Crystal & Case & Method & Remark & Hubbard correlation energy U_eff of the center with charge +1 [eV] & Hubbard correlation energy U_eff of the center with charge 0 [eV] \\
\hline
Al$_{50}$N$_{50}$ glass & C incorporated on the N site (CN), mean over sites & DFT-HSE06 & this method failed its lab check in oxides; a learned potential made the glass & 0.69 & -0.01 \\